Simulation summary

formula	space group	functional	result
ordered Hf₀.₅Zr₀.₅Si₂	P2/c	PBE	unit-cell volume 196.9 Å³; number of atoms in the cell 12; volume per atom 16.41 Å³
Ga₆P₅As	P3m1	revPBE	unit-cell volume 265.5 Å³; number of formula units Z 1
KNa₂PO₄	I-42m	PBEsol	unit-cell volume 223.2 Å³; number of formula units Z 2; volume per atom 13.95 Å³
SnSi3	P-4m2	PBEsol	unit-cell volume (4 atoms) 92.91 Å³
Ag4CdSi2S7	Cc	r2SCAN	unit-cell volume 1219 Å³; number of formula units Z 4
W₂IrNi	P4/mmm	LDA	unit-cell volume (Z = 1) 54.56 Å³
copper(I) selenide (Cu₂Se)	Pn-3m	SOGGA11	unit-cell volume 149.0 Å³; number of atoms in the cell 6
RaCoO₆At	P312	PBEsol	unit-cell volume (Z = 1) 139.9 Å³
Ti₂WRe₅	R-3m	r2SCAN	unit-cell volume (hexagonal axes, Z = 3) 358.8 Å³
Li₃(NH₂)₂Br	Immm	HSE06+D3	unit-cell volume (Z = 2) 210.8 Å³
KRbCu₂O₃	R-3m	r2SCAN	unit-cell volume (hexagonal axes, 21 atoms) 501.2 Å³; volume per atom 23.87 Å³
InBiTaSbO₈	Cm	PBE	unit-cell volume (24 atoms) 340.3 Å³